Simulation summary

r²SCAN run on Ca8PtZn2 (C2/m) finished: resistivity times mean free path along worst axis = 25.0 ×10⁻¹⁶ Ω m²
r²SCAN run on Ti2NbIn (Cmcm) finished: resistivity times mean free path along worst axis = 19.2 ×10⁻¹⁶ Ω m²
r2SCAN+rVV10 run on Cu2GaTe3 (Cc) finished: resistivity times mean free path along worst axis = 35.0 ×10⁻¹⁶ Ω m²
r²SCAN run on Sc4W2Si3C3 (C2/c) finished: resistivity times mean free path along worst axis = 39.8 ×10⁻¹⁶ Ω m²
r²SCAN run on Y3Al4Si6 (P-3m1) finished: resistivity times mean free path along worst axis = 97.6 ×10⁻¹⁶ Ω m²
r²SCAN run on Mg4In7Bi (C2/m) finished: resistivity times mean free path along worst axis = 17.6 ×10⁻¹⁶ Ω m²
r²SCAN run on BaRu3Sn6 (Cmcm) finished: resistivity times mean free path along worst axis = 316 ×10⁻¹⁶ Ω m²
r²SCAN run on MoAuAl2 (P4/mmm) finished: resistivity times mean free path along worst axis = 19.2 ×10⁻¹⁶ Ω m²
r²SCAN run on CaMg3In4 (P4/mmm) finished: resistivity times mean free path along worst axis = 12.4 ×10⁻¹⁶ Ω m²
r²SCAN run on SrAu2ZnGa2 (P-3m1) finished: resistivity times mean free path along worst axis = 71.3 ×10⁻¹⁶ Ω m²
r2SCAN+U run on CrPaAsO6 (P-31c) finished: resistivity times mean free path along worst axis = 99.4 ×10⁻¹⁶ Ω m², spin polarisation of current = 2 %
r²SCAN run on Sr4Ag5Zn2 (P2/m) finished: resistivity times mean free path along worst axis = 21.4 ×10⁻¹⁶ Ω m²
r²SCAN run on Hf2Ni4GaAl (P-3m1) finished: resistivity times mean free path along worst axis = 17.5 ×10⁻¹⁶ Ω m²
r²SCAN run on ScCu3Zn2 (P63/mmc) finished: resistivity times mean free path along worst axis = 10.1 ×10⁻¹⁶ Ω m²
r²SCAN run on Ta5Mn4Pd (P4/mmm) finished: resistivity times mean free path along worst axis = 55.9 ×10⁻¹⁶ Ω m²
r²SCAN run on La2Ni4AgGe3 (P-4m2) finished: resistivity times mean free path along worst axis = 22.7 ×10⁻¹⁶ Ω m²
r2SCAN+rVV10 run on ZnScTe (R-3m) finished: resistivity times mean free path along worst axis = 532 ×10⁻¹⁶ Ω m²
r²SCAN run on Mn2ScZrS6 (R3) finished: resistivity times mean free path along worst axis = 68.2 ×10⁻¹⁶ Ω m², spin polarisation of current = 100 %
r²SCAN run on SrLaNi2 (Amm2) finished: resistivity times mean free path along worst axis = 29.3 ×10⁻¹⁶ Ω m²
r²SCAN run on Mn5Rh6Ga (Immm) finished: resistivity times mean free path along worst axis = 24.0 ×10⁻¹⁶ Ω m²
r²SCAN run on YPt5Al2 (I4/mmm) finished: resistivity times mean free path along worst axis = 23.9 ×10⁻¹⁶ Ω m²
r²SCAN run on Sc4AuC3 (P6_3/mmc) finished: resistivity times mean free path along worst axis = 109 ×10⁻¹⁶ Ω m²
r²SCAN run on Sc2Fe3Al (R-3m) finished: resistivity times mean free path along worst axis = 23.2 ×10⁻¹⁶ Ω m²
r²SCAN run on Sr2Pd4ZnSb3 (P-4m2) finished: resistivity times mean free path along worst axis = 32.5 ×10⁻¹⁶ Ω m²
r²SCAN run on Mg4Zn2In (R-3m) finished: resistivity times mean free path along worst axis = 11.6 ×10⁻¹⁶ Ω m²
r²SCAN run on Y4Ni3Ru (P4/mmm) finished: resistivity times mean free path along worst axis = 15.2 ×10⁻¹⁶ Ω m²
r²SCAN run on Mg5Rh6Sb (Immm) finished: resistivity times mean free path along worst axis = 15.8 ×10⁻¹⁶ Ω m²
r²SCAN run on Pd7InBi2As2 (C2/m) finished: resistivity times mean free path along worst axis = 37.2 ×10⁻¹⁶ Ω m²
r²SCAN run on SrPd4Sn6 (I-42m) finished: resistivity times mean free path along worst axis = 22.1 ×10⁻¹⁶ Ω m²
r²SCAN run on Ba2Rh3PtSb4 (P-4m2) finished: resistivity times mean free path along worst axis = 50.2 ×10⁻¹⁶ Ω m²
r²SCAN run on ZrAgAl2 (P4/mmm) finished: resistivity times mean free path along worst axis = 19.3 ×10⁻¹⁶ Ω m²
r²SCAN run on Fe2Pd5Pt4 (P2/m) finished: resistivity times mean free path along worst axis = 18.6 ×10⁻¹⁶ Ω m², spin polarisation of current = 20 %